[r²SCAN+rVV10] amorphous Zr50Te50 oxide (remark: a learned potential made the glass): dens. = 5.34 g/cc
[DFT (r2SCAN)] Rb2UOs3O12 (C2): C11 = 240 GPa, C12 = 78.4 GPa, C13 = 45.8 GPa, C22 = 250 GPa, C23 = 44.2 GPa, C33 = 168 GPa
[DFT (PBEsol)] NbMoSi2C4 (P3m1): volume = 11.8 Å3/atom
[r²SCAN+rVV10] Tb4OsBr4 (C2/c): electron effective mass me* at 6° from the (001) normal = 1.5 m0, effective mass of electrons at an angle of 6° to the crystallographic a axis = 3.5 m0, electron mass parallel to the b-axis = 5.9 m0
[RPBE] C15 CaIr2, (111) slab: N adsorption energy (RPBE) = -0.43 eV, RPBE-calculated adsorption energy E_ads for N2 = -1.08 eV, RPBE adsorption energy of N relative to that of N2 = 0.65 eV
[DFT (r2SCAN)] Ca2RuSbO6 (P21/c): lattice vibrational free energy at 50 K = 64 meV/atom, lattice vibrational free energy at 100 K = 63 meV/atom, lattice vibrational free energy at 200 K = 55 meV/atom, lattice vibrational free energy at 298 K = 39 meV/atom, lattice vibrational free energy at 600 K = -46 meV/atom, lattice vibrational free energy at 1000 K = -214 meV/atom
[r²SCAN+rVV10 and r²SCAN] HfGeS4 (Cmc21): C44 = 16.1 GPa, C55 = 32.8 GPa, C66 = 17.6 GPa
[DFT (r2SCAN)] BaAg6O4 (Pnna): K/μ = 4.80, longitudinal wave speed cL = 3.22 km/s, transverse elastic wave velocity vt = 1.30 km/s, mean sound speed = 1.47 km/s, Debye temperature θD = 169 K, κL,min = 0.48 W/(m K)